DFT (r2SCAN) predicts that AuTi on amorphous HfSiO4 (remark: a learned potential made the glass; this method failed a lab check: effective work function on HfO₂) has an eWF of 4.112 eV.
DFT (r2SCAN) gives a Hf$_{3}$Mo/a-ZrO$_{2}$ gate stack (remark: a learned potential made the glass; this method failed a lab check: effective work function on HfO₂) an eWF of 3.66 eV.
DFT (r2SCAN) gives a crystalline HfTa/a-Al$_{2}$O$_{3}$ gate stack, with 2 interfacial O atoms per nm² (remark: a learned potential made the glass; this method failed its lab check) an eWF of 3.850 eV.
DFT (r2SCAN) predicts that a crystalline Pt$_{3}$Ta/a-HfSiO$_{4}$ gate stack, with 4.5 interfacial O atoms per nm² (remark: a learned potential made the glass; this method failed its lab check) has an eWF of 5.796 eV.
DFT (r2SCAN) predicts that a crystalline MoNi/a-HfO$_{2}$ gate stack, with 7 interfacial O atoms per nm² (remark: a learned potential made the glass; this method failed its lab check) has an eWF of 5.050 eV.
DFT (r2SCAN) predicts that a Ga/a-HfSiO$_{4}$ gate stack (remark: a learned potential made the glass; this method failed a lab check: effective work function on HfO₂) has an eWF of 4.25 eV.
DFT (r2SCAN) gives an In$_{3}$Ti/a-Al$_{2}$O$_{3}$ gate stack (remark: a learned potential made the glass; this method failed a lab check: effective work function on HfO₂) an eWF of 4.08 eV.